According to r2SCAN meta-GGA, Ca2SnO4 in Pbam has an orientation-averaged linear CTE (100 K) of 3.7 ×10⁻⁶ K⁻¹, an orientation-averaged linear CTE (200 K) of 7.8 ×10⁻⁶ K⁻¹, an orientation-averaged linear CTE (300 K) of 9.7 ×10⁻⁶ K⁻¹, an orientation-averaged linear CTE (400 K) of 10.5 ×10⁻⁶ K⁻¹, an orientation-averaged linear CTE (500 K) of 11.0 ×10⁻⁶ K⁻¹ and an orientation-averaged linear CTE (700 K) of 11.4 ×10⁻⁶ K⁻¹.
At the r2SCAN+rVV10 level, Ac3LaS6 in R-3 shows an E_above_hull of 89 meV/atom, an atomization energy per atom of 5.89 eV/atom, a D_calc of 5.18 g/cm^3 and an energy of formation including the spin-orbit interaction of -2.463 eV/atom.
At the r2SCAN+rVV10 level, Cu2MnS4Sb in I-42m shows a net magnetization of 0.51 μ_B/atom.
At the r2SCAN with HSE06 band edges level, the S_O defect in CuLaOS in P4/nmm (at the allowed chemical potentials that minimize its formation energy) shows a defect formation energy at the valence band maximum (q = +2) of 2.59 eV and a defect formation energy at the valence band maximum (q = 0) of 2.53 eV.
According to r2SCAN meta-GGA, Cu4AgAl3 in Pmma has a Cu 3d PDOS per atom integrated over occupied states of 9.7, an occupied Cu 3d band center relative to the Fermi level of -3.72 eV, an Ag 4d PDOS per atom integrated over occupied states of 9.8, an occupied Ag 4d band center relative to the Fermi level of -5.75 eV, an Al 3p PDOS per atom integrated over occupied states of 2.7 and an occupied Al 3p band center relative to the Fermi level of -4.20 eV.
At the r2SCAN meta-GGA level, Sc2InN in P63/mmc shows a current spin polarization P (majority minus minority) of 0.00 %, a min. plasma freq. over all directions of 1.88 eV, a maximum directional plasma frequency ω_p,max of 5.04 eV, a ρλ of 13.6 10⁻¹⁶ Ω m², a resistivity × electron MFP, best axis of 9.9 10⁻¹⁶ Ω m² and a highest ρλ among the transport axes of 53.7 10⁻¹⁶ Ω m².
At the r2SCAN meta-GGA level, L12 LaPd3 in Pm-3m shows a maximum phonon energy of 20 meV.
According to r2SCAN meta-GGA, D019 ZrNi3 in P63/mmc has an electrical resistivity along the a axis at room temperature of 26 micro-ohm cm and an electrical resistivity along the c axis at room temperature of 16 micro-ohm cm.
At the r2SCAN meta-GGA level, Ga12PtY4 in Im-3m shows an electrical resistivity at 300 K of 29.0 micro-ohm cm.
At the r2SCAN meta-GGA level, GaSi3Ti2 in Amm2 shows a shear modulus μ of 108 GPa, a Young's modulus of 256 GPa, a negative ratio of transverse to axial strain of 0.18, a D_calc of 4.75 g/cm^3, a bulk modulus under hydrostatic loading of 131 GPa and an A_U of 0.28.
Experiment gives unstrained HfO2 (monoclinic, P21/c) a thermal conductivity of 1.14 W/(m K). At the PET-MAD-S 1.6 (machine-learned potential) level, polar orthorhombic HfO2 in Pca2_1 (under uniaxial strain of -3% in the [001] direction) shows a lattice thermal conductivity at room temperature, averaged over x, y and z of 12.74 W/m-K and an orientation-averaged phonon thermal conductivity at room temperature for isotopically pure material of 12.79 W/m-K.
According to r2SCAN+rVV10, Ba5P9 in Fdd2 has a DOS at E_F of 0.20 per eV per atom.
According to HSE06 hybrid DFT, the Zr_Y-V_Y associate in cubic O3Y2 in Ia-3 has a binding energy E_b for E_F = E_v + E_g/2 (positive = bound) of 1.07 eV, a binding energy E_b for n-type limit, E_F = E_c (positive = bound) of 0.19 eV and a binding energy E_b for neutral defects (positive = bound) of 3.61 eV.
According to r2SCAN meta-GGA, Sr5Tl3 in I4/mcm has an average energy of a set of vacancies of 0.81 eV.
At the GW (G0W0 from r2SCAN) level, Ag2BaGeS4 in I-42m shows a QP weight at the VBM of 0.77 and a Z(CBM) of 0.80.
According to r2SCAN+U, stibivanite-2O (O5Sb2V) has a second-order elastic constant C11 of 108 GPa, a second-order elastic constant C12 of -11.0 GPa, a second-order elastic constant C13 of 23.8 GPa, a second-order elastic constant C22 of 94.9 GPa, a second-order elastic constant C23 of 5.4 GPa and a second-order elastic constant C33 of 29.3 GPa.
At the r2SCAN with HSE06 band edges level, the Pd_Bi defect in Bi2O6PdZr in C2 (at the allowed chemical potentials that minimize its formation energy) shows a defect formation energy with E_F halfway between the VBM and CBM of 1.03 eV.
According to DFT (PBEsol), HfIr3 in Pm-3m (applied [001]–[110] shear of +1.5%) has an electronic DOS in a window of about ±0.2 eV centered on the Fermi energy of 0.693 states/eV per atom, a mean carrier speed at the Fermi energy of 5.042 10⁵ m/s, a strain energy per atom of 2.440 meV/atom and a shear stress τ of 3.431 GPa.
At the r2SCAN meta-GGA level, Sc2Pd2Ga3 in C2/m shows an ε_2 at 0.5 eV excluding the intraband (Drude) term of 73, an ε_2 at 0.75 eV excluding the intraband (Drude) term of 47, an ε_2 at 1 eV excluding the intraband (Drude) term of 37, an ε_2 at 1.25 eV excluding the intraband (Drude) term of 32, an ε_2 at 1.5 eV excluding the intraband (Drude) term of 23 and an ε_2 at 2 eV excluding the intraband (Drude) term of 14.
According to r2SCAN meta-GGA, Au2Cs6ORb2 in C2/m has an absolute value of the nuclear quadrupole coupling constant of oxygen of 0.131 MHz and a highest ν_NQR(O) of 0.038 MHz.
At the DFT (PBEsol) level, O4Rb2Te in I4/mmm shows a minimum optical phonon frequency ω_min at the Γ point (imaginary modes negative) of 94.44 1/cm, an average electronic part of the relative permittivity of 3.805, a n_∞ (orientational average) of 1.951 and a birefringence (n_e − n_o) of -0.200.
Experiment gives unstrained TeZn (cubic, F-43m) a band gap of 2.25 eV (300 K). According to DFT-LDA, TeZn in P6_422 (under uniaxial strain of +2.25% in the [0001] direction) has a calculated E_g^dir of 0.754 eV.
At the r2SCAN+rVV10 level, chalcopyrite GeMgSb2 (600 K) shows a phonon frequency below which 50% of the heat is carried for a grain size of 100 nm of 42 1/cm and a phonon frequency below which 90% of the heat is carried for a grain size of 100 nm of 86 1/cm.
According to PBEsol+DMFT at 600 K with J = 0.4 eV, O3SrTc in Pm-3m (j: 0.4, double counting: following, bands: pbesol, kelvin: 600) has a DMFT magnetic-ion character of the band-edge states (lesser of the two edge values, 0 if there is no gap or a broad band defines it) of 0.00 %.